Simulation summary

Formula, Symmetry, Method, Result
intermetallic MgNiSn, P4/nmm, r2SCAN, Ni 3d projected DOS at the Fermi level (states/eV per Ni atom) 0.71; Sn 5s projected DOS at the Fermi level (states/eV per Sn atom) 0.050; Sn 5p projected DOS at the Fermi level (states/eV per Sn atom) 0.70
Cs2KZnF6 (cesium potassium zinc fluoride), Fm-3m, r2SCAN, Zn 3d projected DOS at the Fermi level (states/eV per Zn atom) 2.05; F 2p projected DOS at the Fermi level (states/eV per F atom) 0.99
Y3Cu2Au, P4/mmm, r2SCAN, Y 4d projected DOS at the Fermi level (states/eV per Y atom) 0.69; Cu 3d projected DOS at the Fermi level (states/eV per Cu atom) 0.096; Au 5d projected DOS at the Fermi level (states/eV per Au atom) 0.071
Sr3Ru4Sn4, I-43m, r2SCAN, Sr 4d projected DOS at the Fermi level (states/eV per Sr atom) 0.33; Ru 4d projected DOS at the Fermi level (states/eV per Ru atom) 1.09; Sn 5s projected DOS at the Fermi level (states/eV per Sn atom) 0.041; Sn 5p projected DOS at the Fermi level (states/eV per Sn atom) 0.35